Computed values

Crystal	Symmetry	Theory	Remark	Result	experiment
NiAs-type BaO	P63/mmc, #194	AFQMC	-	cohesive energy (E_coh) 5.077 eV atom⁻¹	BaO (Fm-3m): cohesive energy 5.0837 eV per atom (0 K)
Pd6PtGa2 intermetallic	Fmmm, #69	r2SCAN	metallic, and in good metals electrons carry most of the heat	Pugh ratio (K/G) 4.45; speed of longitudinal sound waves 4.36 km s⁻¹; transverse speed of sound 1.81 km s⁻¹; mean sound velocity vm 2.05 km s⁻¹; Debye temperature TD 248 K; minimal lattice thermal conductivity (k_min) 0.74 W m⁻¹ K⁻¹	-
zirconium tungsten nitride Zr3WN6	Ia-3, #206	r2SCAN	-	net magnetic moment μ 0.00 μB/atom	-
titanium platinum oxide TiPtO4	I41md, #109	HSE06	-	volume per atom 10.6 Å3/atom	-